Computed values

crystal; space group; functional; result
Rb2SrB3CN2; C2; r2SCAN+rVV10; "volume of the conventional unit cell 943.9 Å³; number of atoms in the cell 36"
B2 AlNi; Pm-3m; optB88-vdW; volume of the conventional unit cell (Z = 1) 24.08 Å³
trigonal ordered Ga₀.₅Al₀.₅P₀.₅Sb₀.₅; No. 156; r2SCAN+D3(BJ); "volume of the conventional unit cell (4 atoms) 97.44 Å³; volume per atom 24.36 Å³"
monoclinic AgCu₂Ru₅; No. 8; PBEsol; "volume of the conventional unit cell 213.2 Å³; number of formula units Z 2"
rhombohedral Y₂CO; No. 166; PBE; "volume of the conventional unit cell (hexagonal axes) 184.7 Å³; number of atoms in the cell 12"
monoclinic HfTiNb₄Mn₂P₄; No. 6; MACE-MPA-0 (machine-learned potential); "volume of the conventional unit cell 175.8 Å³; number of formula units Z 1"
tetragonal LiGaSe₂; No. 115; r2SCAN; "volume of the conventional unit cell 92.09 Å³; number of atoms in the cell 4"
orthorhombic V₉Cu; No. 65; r2SCAN; "volume of the conventional unit cell 262.3 Å³; number of atoms in the cell 20"
orthorhombic RbBF₄; No. 62; r2SCAN; "volume of the conventional unit cell 363.1 Å³; number of formula units Z 4"
monoclinic ordered In₀.₇₅Ga₀.₂₅As₀.₅Sb₀.₅; No. 12; PET-OMat-S (machine-learned potential); "volume of the conventional unit cell (16 atoms) 401.0 Å³; volume per atom 25.06 Å³"
Ti2Sn; Cmmm; SG4; "volume of the conventional unit cell 214.2 Å³; number of formula units Z 4"
Cu3Au-type TiIr₃; -; MS-PBEl; "volume of the conventional unit cell 56.37 Å³; number of atoms in the cell 4; volume per atom 14.09 Å³"